Calculated properties

With AMSET without the carriers' screening of phonons (r2SCAN's bands fitted to HSE06's, with spin-orbit coupling), we obtain for monoclinic Ag$_2$CdSiSeS$_3$ (Cm) a mobility of electrons at 600 K by AMSET of 65 cm²/(V s), a peak power factor with electrons at 600 K by AMSET of 3.8 μW/(cm K²), a Seebeck coefficient with 10¹⁹ electrons per cm³ at 600 K by AMSET of -201 μV/K, a peak figure of merit with electrons at 600 K for an assumed lattice of 0.19, a mobility of electrons at 600 K by AMSET along the second-best axis of 64 cm²/(V s) and a rate at which polar phonons scatter electrons in the pure crystal at 600 K of 110.4 per ps.
With r2SCAN+rVV10, we obtain for Tl3Ca2CeSe6 (thallium calcium cerium selenide) (C2/m, monoclinic) a states at the Fermi level per eV per atom of its element (Tl 6s) of 0.47, a states at the Fermi level per eV per atom of its element (Tl 6p) of 0.016, a states at the Fermi level per eV per atom of its element (Ca 3d) of 0.13, a states at the Fermi level per eV per atom of its element (Ce 5d) of 0.17, a states at the Fermi level per eV per atom of its element (Ce 4f) of 1.04 and a states at the Fermi level per eV per atom of its element (Se 4p) of 0.54.
Calculations on trigonal vanadium(IV) telluride (P$\bar{3}$m1) (+2.4% shear strain between [1-100] and [0001]) with DFT-LDA (remark: doubtful) yield a lowest optical phonon at the zone centre (negative if imaginary) of 109.8 cm⁻¹.
With r2SCAN+rVV10, we obtain for monoclinic Cs$_2$YGaBr$_6$ (P2$_1$/c) an electron density of states mass of 1.2 m_e, an effective density of conduction states at 300 K of 3.5e+19 per cm³, a distance to the next conduction band of 0.00 eV, a hole mass of 0.83 m_e, a hole density of states mass of 1.5 m_e and an effective density of valence states at 300 K of 4.7e+19 per cm³.
With r2SCAN+DMFT at 600 K with a fixed double counting, paramagnetic, we obtain for Co6BeSi12 (Cm) a paramagnet's gap by DMFT of 0.0 eV, a mass enhancement by DMFT of 1.19, an electronic heat capacity coefficient γ by DMFT, per formula unit of 14.3 mJ/(mol K²), a largest instantaneous local moment along one axis by DMFT of 1.29 μB and a paramagnet's largest lasting local moment along one axis by DMFT of 0.18 μB.
With r2SCAN+rVV10, we obtain for monoclinic TlCuPuSe$_2$S (P2$_1$/m) an electrons per atom (filled shells, Pu 5f) of 5.1, a band centre from the Fermi level (filled shells, Pu 5f) of -1.54 eV, an electrons per atom (filled shells, Se 4p) of 4.5, a band centre from the Fermi level (filled shells, Se 4p) of -2.80 eV, an electrons per atom (filled shells, S 3p) of 4.4 and a band centre from the Fermi level (filled shells, S 3p) of -2.92 eV.
Calculations on trigonal HfZr$_3$Ti$_2$N$_6$ (P$\bar{3}$m1) with GGA-PBEsol yield an elastic constant C33 of 454.5 GPa, an elastic constant C44 of 211.0 GPa, a Poisson's ratio (Hill average) of 0.241, a longitudinal speed of sound in a polycrystal of 7.931 km/s, a transverse speed of sound in a polycrystal of 4.630 km/s and an elastic Debye temperature of 689.3 K.
Calculations on ZnSiAs$_2$ (110) on a ZnSe (110) substrate with HSE06 hybrid DFT (remark: not checked against measurements) yield a valence offset (film less substrate) of 0.89 eV and a conduction offset (film less substrate) of 0.24 eV.
With r2SCAN+rVV10, we obtain for InAlTe3 (Cc) a density of 5.13 g/cm³, an energy above competing phases of -1 meV/atom and a cohesive energy of 3.25 eV/atom.
With r2SCAN meta-GGA, we obtain for trigonal Ba$_3$BiSb$_2$O$_9$ (P$\bar{3}$m1) a permittivity at 633 nm (ε1) of 3.2 and a permittivity at 633 nm (ε2) of 1.7.
With r2SCAN meta-GGA, we obtain for K2Cd2OSe2 (C2/m) (+3% biaxial strain in the (010) plane, other dimensions held) a lowest optical phonon at the zone centre (negative if imaginary) of 58.81 cm⁻¹.
Calculations on hexagonal Gd$_3$WO$_6$Cl$_3$ (P6$_3$/m) with r2SCAN meta-GGA yield a mean on site force constant (Gd) of 150 N/m, a mean on site force constant (W) of 687 N/m, a mean on site force constant (O) of 224 N/m and a mean on site force constant (Cl) of 80 N/m.
Calculations on kesterite copper zinc tin sulfide with derived from HSE06, and from the study of doping limits (r2SCAN, against HSE06's band edges) yield a span between the two doping limits of 0.63 eV.
Calculations on rhombohedral Ba$_6$IrPdAg$_2$ (R3) with r2SCAN meta-GGA yield a volume of 42 Å³ per atom.
Calculations on cubic HgAl$_2$O$_4$ (Fd$\bar{3}$m) with HSE06 hybrid DFT yield a calculated least direct gap of 2.92 eV.
Calculations on orthorhombic CaPd$_5$Ge$_2$ (Immm) with r2SCAN meta-GGA yield an absorption of a small sphere in water (400 to 700 nm) of 21 μm²/μm³ and an absorption of a small sphere in water (700 to 1350 nm) of 5.0 μm²/μm³.